DFT results

Compound, Symmetry, Case, Functional, Remark, Result, measured
Mg-Ag-Au-In compound MgAgAuIn, F-43m, -, DFT (r2SCAN), -, reflectance at 450 nm 79 %; reflectance at 550 nm 71 %; reflectance at 633 nm 68 %; reflectance at 650 nm 68 %, -
barium scandium fluoride (Ba3Sc2F12), P4/mbm, conduction electrons, r2SCAN+SOC, "The electrons are so heavy that they may hop rather than move in bands, which the calculation assumes", Seebeck coefficient at 600 K and a carrier concentration of 1e+18 cm⁻³ -807 μV/K; Seebeck coefficient at 600 K and a carrier concentration of 1e+19 cm⁻³ -609 μV/K; Seebeck coefficient at 600 K and a carrier concentration of 1e+20 cm⁻³ -410 μV/K; Seebeck coefficient at 600 K and a carrier concentration of 1e+21 cm⁻³ -214 μV/K, -
La2Pd5Sn2, P4/mmm, -, DFT (r2SCAN), -, electric field gradient Vzz at Sn 12.7 ×10²¹ V/m²; Sn-site field-gradient asymmetry parameter 0.00, -
strontium bismuth vanadium oxide (SrBi6V4O20), P-1, -, DFT (r2SCAN), -, modulus of rigidity 30.5 GPa; elastic modulus 76.1 GPa; transverse contraction ratio 0.25; density 6.70 g cm⁻³; bulk modulus 48.0 GPa; universal elastic anisotropy (AU) 1.5, -
C10H5Cl4NS2, P21, -, r2SCAN+rVV10, -, mh* along a 5.9 m0; mh* (∥ b) 6.5 m0; effective hole mass along the ab-plane normal 23 m0, -
Sr2SeS, R-3m, electrons, r2SCAN+SOC, -, Seebeck coefficient at room temperature and a carrier concentration of 1e+18 cm⁻³ -494 μV/K; Seebeck coefficient at room temperature and a carrier concentration of 1e+19 cm⁻³ -298 μV/K; Seebeck coefficient at room temperature and a carrier concentration of 1e+20 cm⁻³ -124 μV/K; Seebeck coefficient at room temperature and a carrier concentration of 1e+21 cm⁻³ -31 μV/K, -
AgIn3P2Se2, P-4m2, "Ag_In defect, 1d site at (0, 0, 0.5), at the chemical potential limit giving the lowest defect formation energy", r2SCAN+rVV10 with HSE06 band edges, further charges may be stable, defect formation enthalpy with the Fermi energy at midgap 1.72 eV, -
silver manganese titanium sulfide (Ag2MnTi2S6), P-31m, -, DFT (r2SCAN), -, bulk/shear modulus ratio 3.39; longitudinal elastic wave velocity (vl) 4.41 km s⁻¹; sound velocity vT (shear mode) 2.03 km s⁻¹; average sound speed v_avg 2.29 km s⁻¹; characteristic Debye temperature Θ 254 K; minimum lattice thermal conductivity 0.66 W/(m K), -
Ba-Mg-Zn compound Ba4Mg3Zn, P4/mmm, "neutral Zn_Mg defect (next to 8 Ba and 6 Mg), 32-atom supercell, referenced to the pure elements", BEEF-vdW, doubtful: it includes the strain energy of another functional's geometry, formation enthalpy -0.31 eV, -
Tb2SnS5, Pbam, electrons, r2SCAN+SOC, "The undoped crystal's own electrons and holes change the coefficient by 10 μV/K or more up to 10¹⁸ per cm³ at 600 K and up to 10¹⁹ at 900 K, and the second set's often at heavier doping and lower temperature too. Those values hang on the gap, and on giving electrons and holes the same relaxation time. r2SCAN usually makes a gap too narrow. In the DFT code and without spin-orbit coupling, HSE06 gives these bands a gap of 0.93 eV", maximum PF/τ at room temperature with a Seebeck coefficient of at least 100 μV/K in magnitude 2.2 ×10¹⁰ W/(m K² s); maximum PF/τ at 600 K with a Seebeck coefficient of at least 100 μV/K in magnitude 10 ×10¹⁰ W/(m K² s), -
Sc-Zr-Zn compound ScZr3Zn4, P4/mmm, -, DFT (r2SCAN), -, ⟨ε2^inter⟩ (800–2500 nm) 28, -
Fe-Rh-Ir compound Fe5RhIr2, I4/mmm, -, DFT (r2SCAN), -, minimum Fe–Fe interatomic distance 2.58 Å; Fe–Ir nearest-neighbor distance 2.58 Å; Fe–Rh nearest-neighbor distance 2.58 Å, -
Sc-V-Cr-Sn compound ScVCrSn, F-43m, -, DFT (r2SCAN), -, formation enthalpy -0.33 eV per atom, -
NiSeO2, P1, -, r2SCAN+U shifted to the HSE06 gap, -, computed optical absorption onset relative to Eg 0.24 eV; direct absorption onset at α = 10 μm⁻¹ 2.75 eV; direct optical absorption coefficient α at λ = 589 nm 0.00 per μm; photovoltaic efficiency limit of a 0.5 μm film from direct optical transitions 10.4 %, -
manganese iridium silicide (Mn3IrSi), P213, -, DFT (r2SCAN), -, occupation n_3d per Mn atom 5.6; centre of gravity of the occupied Mn 3d states with respect to the Fermi energy -3.20 eV; occupation n_5d per Ir atom 8.2; centre of gravity of the occupied Ir 5d states with respect to the Fermi energy -3.85 eV; occupation n_3p per Si atom 3.3; centre of gravity of the occupied Si 3p states with respect to the Fermi energy -4.73 eV, -
SnO, I4/m, +1.2% biaxial strain in the (100) plane, rev-vdW-DF2, doubtful, electron effective mass 0.69 m0, -
Y-Au-Ga-Al compound Y2Au3GaAl4, P-4m2, -, PBEsol+SOC, -, superconducting energy gap 0.045 meV; London penetration depth λL 50 nm; superconducting coherence length 2200 nm; Sommerfeld constant γ including the electron-phonon factor (1 + λ) 13 mJ/(K² mol of formula units); total density of states at EF (spin up + spin down) 0.37 per eV per atom; free-carrier plasma frequency 4.7 eV, -
Ca-Y-Ag-Ga compound CaYAgGa, F-43m, -, r2SCAN+rVV10, -, atomic volume 23.4 Å^3/atom, -
BaNiO8Si2Sr2, P-3m1, -, PBEsol+U+SOC, -, net spin moment 0.14 μB/atom, -
amorphous Si58Mg21P21 oxide, -, -, r2SCAN+rVV10, a learned potential made the glass; this method failed its lab check; its conductivities tend to be low, vibrational thermal conductivity at 600 K in the Allen–Feldman model 1.02 W/(m K), -
"amorphous SiCaON (29.3 at.% Si, 13.8 at.% Ca, 26.2 at.% O and 30.8 at.% N)", -, -, r2SCAN+rVV10, a learned potential made the glass, density 2.90 g cm⁻³, -
B20 rhodium silicide, P213, -, DFT (r2SCAN), -, occupation n_4d per Rh atom 8.4; centre of gravity of the occupied Rh 4d states with respect to the Fermi energy -3.54 eV; occupation n_3p per Si atom 2.6; centre of gravity of the occupied Si 3p states with respect to the Fermi energy -5.10 eV, -
rock salt titanium nitride, -, with r2SCAN cell and atomic positions, RPA, from hcp Ti, formation enthalpy -1.76 eV per atom, "formation enthalpy = -338 kJ/mol (cubic, 298 K)"
zirconium titanium oxide (Zr3TiO8), I-42m, -, "r2SCANh, of the electrons alone, at long wavelengths", -, optical birefringence 0.127; RI 2.229, -